[r2SCAN+rVV10] C₇H₇ClN₄ [No. 14]: energy above hull = 325 meV/atom, cohesive energy = 4.77 eV/atom, density = 1.50 g/cm³
[HSE06] rutile (O₂Ti), O vacancy paired with Nb at the Ti position (remark: sensitive to the host's soft mode): binding energy (positive if they attract) (Fermi level at the host's own trapped electron's level) = -0.31 eV, binding energy (positive if they attract) (between neutral defects) = -0.31 eV
[r²SCAN] Na3Li2SbO5 [C2/m]: quadrupole coupling size (Sb) = 303 MHz, highest NQR line (Sb) = 90.8 MHz
[SevenNet-l3i5 (machine-learned potential)] AgCs₂F₆Pb [No. 225]: lowest optical phonon at the zone centre (negative if imaginary) = 56.55 cm⁻¹
[r2SCAN with HSE06 band edges] O₂₀Sn₉Ti [No. 12], Sn-on-Ti antisite, growth conditions giving the lowest defect formation energy (remark: Its formation energy is below zero at every Fermi level, so either the crystal takes up this defect in bulk, or a competing phase that would limit it isn't listed): formation energy with Fermi level in mid gap = -0.29 eV
[r²SCAN] Cs₂O₄PmTb [No. 10]: nearest neighbours (Tb–O) = 2.34 Å, nearest neighbours (Pm–O) = 2.40 Å, nearest neighbours (Cs–O) = 3.07 Å
[PBEsol] Ag3VS2Se2 [Cmm2]: lowest optical phonon at the zone centre (negative if imaginary) = 40.97 cm⁻¹
[r2SCAN+rVV10] Mo₂RuTe₄ [No. 1]: bulk modulus = 46 GPa
[r²SCAN] MoTa₃Zn₈ [No. 156]: absorption of a small sphere in water (400 to 700 nm) = 14 μm²/μm³, absorption of a small sphere in water (700 to 1350 nm) = 3.8 μm²/μm³
[r²SCAN] Ba₄Ga₂O₇ [No. 14], (0 0 1) facet (remark: may be polar): surface energy = 0.82 J/m2
[r2SCAN+rVV10] Cl₃Gd₂H₂I [No. 156]: computed least direct gap = 2.58 eV, computed band gap with spin-orbit coupling = 2.05 eV
[r²SCAN] Al₃CuSi₂Y₃ [No. 189]: computed band gap = 0.00 eV
[r2SCAN with HSE06 band edges] cassiterite (O₂Sn), Pt at the Sn position: unpaired electrons (charge +2) = 0.00, unpaired electrons (charge +1) = 1, unpaired electrons (charge 0) = 0.00
[r²SCAN] post-perovskite CaO₃Rh: rms displacement along one axis at 0 K (Ca) = 0.046 Å, rms displacement along one axis at 0 K (Rh) = 0.029 Å, rms displacement along one axis at 0 K (O) = 0.053 Å
[PBEsol] Mg₃Pd₁₃Si₂ [No. 123], (0 0 1) facet: surface energy = 1.53 J/m2
[HSE06 with spin–orbit coupling] KHCO3 [P21/c], holes (remark: The holes are so heavy that they may hop rather than move in bands, which the calculation assumes): Seebeck coefficient at 300 K (doping 1e+18 per cm³) = 713 μV/K, Seebeck coefficient at 300 K (doping 1e+19 per cm³) = 515 μV/K, Seebeck coefficient at 300 K (doping 1e+20 per cm³) = 317 μV/K, Seebeck coefficient at 300 K (doping 1e+21 per cm³) = 129 μV/K
[r²SCAN] Na2UHfSe4 [P2/m]: volume = 24.3 Å³/atom
[r²SCAN] O₂Sc₄Si₃Y₂ [No. 139]: colour CIELAB (L*) = 71, colour CIELAB (a*) = 0.00, colour CIELAB (b*) = 0.00, colour CIELAB (C*) = 0.00
[r²SCAN] Hf₂MnZn [No. 123]: formation energy = -0.11 eV/atom
[HSE06] BaGa₂Li₂N₄Sr [No. 4]: computed least direct gap = 2.82 eV, computed band gap with spin-orbit coupling = 2.82 eV
[HSE06] fluorine on an interstitial interface site of a TiSi(111) film on Si(001), impurity sheet density 1.12×10¹⁴ cm⁻² (remark: another sort of site lies lower; a nearly equal site gives another shift; an idealized interface; the same calculation in r2SCAN failed its lab check): electron barrier = 0.45 eV, hole barrier = 0.70 eV
[r²SCAN] Al₂In₃Y₃ [No. 63]: field gradient Vzz (Al) = 1.16 ×10²¹ V/m², field gradient's asymmetry (Al) = 0.14, quadrupole coupling size (Al) = 4.11 MHz, highest NQR line (Al) = 1.23 MHz
[r2SCAN with spin–orbit coupling] Ba₂S₆TaY [No. 166]: r2SCAN gap with the coupling = 0.65 eV
[r²SCAN] NbTa₆W [No. 65]: field gradient Vzz (Nb) = -0.76 ×10²¹ V/m², field gradient's asymmetry (Nb) = 0.44, quadrupole coupling size (Nb) = 5.89 MHz, highest NQR line (Nb) = 0.967 MHz, field gradient Vzz (W) = 1.93 ×10²¹ V/m², field gradient's asymmetry (W) = 0.28
[r2SCANh] Bi₈Ga₁₆S₃₁Se [No. 1]: computed band gap = 3.36 eV
[r2SCAN+U+rVV10] MgMnIn2Br6 [P-1]: nearest neighbours (Mg–Br) = 2.63 Å, nearest neighbours (Mn–Br) = 2.65 Å, nearest neighbours (In–Br) = 3.33 Å
[r²SCAN] ilmenite-type Cl₃MgNa: volume = 22.8 Å³/atom
[r²SCAN] Mg2CdZnO4 [I-42m]: lowest optical phonon at the zone centre (negative if imaginary) = 130.2 cm⁻¹
[r2SCAN+SOC] AlPt₂SiZn₄ [No. 187], (11-20) facet, 10.4 Å slab: density of states within about 0.2 eV of the Fermi level = 0.246 states/eV per atom
[r²SCAN] Ba₂PtZn₆ [No. 164]: unscreened plasma energy of free electrons = 4.27 eV, least unscreened plasma energy over polarisations = 4.11 eV, lowest plasmon = 10.30 eV, plasmonic quality −ε1/ε2 at 633 nm = 0.52, sunlight absorbed by an opaque piece = 35 %, daylight through a 10 nm film = 29 %
[r2SCAN with HSE06 band edges] defect chalcopyrite Ga₂S₄Zn, Ga vacancy, 2b position, fractional coordinates 0, 0, 0.5, optimal growth conditions for forming the defect (remark: further charges may be stable): formation energy with Fermi level in mid gap = 2.73 eV
[PBEsol] As₃PSiSnZn₂ [No. 1]: lowest optical phonon at the zone centre (negative if imaginary) = 69.24 cm⁻¹